Computed values

We ran r2SCAN+rVV10 on Pb₂CeCl₈ (C2/m, #12) and found that its nearest neighbours (Ce–Cl) is 2.56 Å and its nearest neighbours (Pb–Cl) is 2.76 Å.
When Ba4EuPd3O12 (C2/m) is calculated with DFT (r2SCAN), the nearest neighbours (Pd–O) is 1.96 Å, the nearest neighbours (Eu–O) is 2.19 Å and the nearest neighbours (Ba–O) is 2.75 Å.
When RaHgF₄ (C2/c, #15) is calculated with DFT (r2SCAN), the nearest neighbours (Hg–F) is 2.10 Å and the nearest neighbours (Ra–F) is 2.71 Å.
We ran DFT (r2SCAN) on Ba₂Sr₂PdAu₂ (C2/m, #12) and found that its nearest neighbours (Sr–Pd) is 3.06 Å, its nearest neighbours (Ba–Pd) is 3.15 Å and its nearest neighbours (Au–Au) is 3.22 Å.
When ZrTi2Ni4As4 (Pm) is calculated with DFT (r2SCAN), the nearest neighbours (Ni–As) is 2.33 Å, the nearest neighbours (Ti–As) is 2.49 Å and the nearest neighbours (Zr–As) is 2.69 Å.
We ran DFT (r2SCAN) on Sr₂PtO₃ (Immm, #71) and found that its nearest neighbours (Pt–O) is 2.00 Å and its nearest neighbours (Sr–O) is 2.45 Å.
When Sr₂PO₃N (Pnma, #62) is calculated with DFT (r2SCAN), the nearest neighbours (P–O) is 1.57 Å, the nearest neighbours (P–N) is 1.58 Å and the nearest neighbours (Sr–O) is 2.45 Å.
We ran DFT (r2SCAN) on EuS (Pm-3m) and found that its nearest neighbours (Eu–S) is 3.10 Å.
We ran r2SCAN+rVV10 on NaCaBiCl₆ (P3̄1c, #163) and found that its nearest neighbours (Bi–Cl) is 2.72 Å, its nearest neighbours (Ca–Cl) is 2.73 Å and its nearest neighbours (Na–Cl) is 2.82 Å.
When PtCuAgIn (F4̄3m, #216) is calculated with DFT (r2SCAN), the nearest neighbours (Cu–Ag) is 2.76 Å, the nearest neighbours (Pt–Cu) is 2.76 Å and the nearest neighbours (Pt–In) is 2.76 Å.
We ran DFT (r2SCAN) on V₅FeRu₄ (P4/mmm, #123) and found that its nearest neighbours (V–Fe) is 2.53 Å and its nearest neighbours (V–Ru) is 2.58 Å.
We ran r2SCAN+U on Sr₃Ni₂O₆ (I4/mmm, #139) and found that its nearest neighbours (Ni–O) is 1.91 Å and its nearest neighbours (Sr–O) is 2.47 Å.
We ran DFT (r2SCAN) on V₂Pt₉Ag (P4/mmm, #123) and found that its nearest neighbours (V–Pt) is 2.66 Å, its nearest neighbours (Pt–Pt) is 2.73 Å and its nearest neighbours (Pt–Ag) is 2.76 Å.
When Sc₂CoAgC (P4/mmm, #123) is calculated with DFT (r2SCAN), the nearest neighbours (Co–C) is 1.80 Å, the nearest neighbours (Sc–C) is 2.31 Å and the nearest neighbours (Sc–Ag) is 2.93 Å.
When LiCAF (LiCAF) is calculated with DFT (r2SCAN), the nearest neighbours (Al–F) is 1.81 Å, the nearest neighbours (Li–F) is 1.99 Å and the nearest neighbours (Ca–F) is 2.28 Å.
We ran r2SCAN+U on Rb₂NpBr₂Cl₄ (I4/mmm, #139) and found that its nearest neighbours (Np–Cl) is 2.60 Å, its nearest neighbours (Np–Br) is 2.78 Å and its nearest neighbours (Rb–Br) is 3.74 Å.